HSEsol run on NaBeP in P63/mmc finished: unit cell volume = 100.8 Å³, number of atoms in the cell = 6
r²SCAN run on CaF2 in P4_2/mnm, #136 finished: unit cell volume = 95.02 Å³, number of formula units Z = 2, volume per atom = 15.84 Å³
PBEsol run on B2 RuTi in Pm-3m, #221 finished: unit cell volume = 28.28 Å³, number of atoms in the cell = 2, volume per atom = 14.14 Å³
HSE06+D3(BJ) run on Pt4Se7Te in P3m1 finished: unit cell volume = 234.3 Å³, number of atoms in the cell = 12, volume per atom = 19.52 Å³
PBE run on PtAgIn4 in P4/mmm, #123 finished: volume of the conventional unit cell = 145.8 Å³, number of atoms in the cell = 6, volume per atom = 24.29 Å³
GFN1-xTB (tight binding) run on NbW3S8 in R-3m, #166 finished: volume of the unit cell (hexagonal axes) = 590.6 Å³, number of formula units Z = 3
EAM (force field) run on Fe2CoNi in P4/mmm, #123 finished: cell volume (Z = 1) = 45.45 Å³
PBEsol run on AlGa3P3As in Amm2, #38 finished: unit-cell volume = 332.8 Å³, number of formula units Z = 2